Computed values

Compound, Space group, Case, Method, Result
CaAuZn₂Si, "I4mm, tetragonal", -, r²SCAN, energy of formation -0.5 eV/atom
PtIr₂Cu₃, "P6̄m2, hexagonal", in the unit cell of PtNi₂Cu₃, MACE-MPA-0 (machine-learned potential), lowest optical phonon at the zone centre (negative if imaginary) 52.73 cm⁻¹
Hf2Co21B6, Fm-3m, -, GGA-PBEsol, phonon-limited resistivity at 300 K 28 μΩ cm
Na₅Sm₄Si₄O₁₆F, "I4̄, tetragonal", -, r²SCAN, powder d 0.18 pm/V; largest d with pump and harmonic polarised alike 0.25 pm/V; Miller ratio 0.023 pm/V
Gd₃WB₇, "Cmcm, orthorhombic", -, r²SCAN, bulk modulus 168 GPa
Cu₄Au₂Zn, "I4/mmm, tetragonal", -, r²SCAN, field gradient Vzz (Cu) 2.75 ×10²¹ V/m²; field gradient's asymmetry (Cu) 0.56; quadrupole coupling size (Cu) 14.6 MHz; highest NQR line (Cu) 7.69 MHz; field gradient Vzz (Zn) 2.36 ×10²¹ V/m²; field gradient's asymmetry (Zn) 0.00
C₁₈H₁₀F₄, "P1̄, triclinic", -, r2SCAN+rVV10, energy above hull 233 meV/atom; cohesive energy 5.42 eV/atom; density 1.62 g/cm³
Hf₄C₂Se, "R3̄m, rhombohedral", -, r²SCAN, states at the Fermi level per eV per atom of its element (Hf 5d) 0.39; states at the Fermi level per eV per atom of its element (C 2p) 0.075; states at the Fermi level per eV per atom of its element (Se 4p) 0.039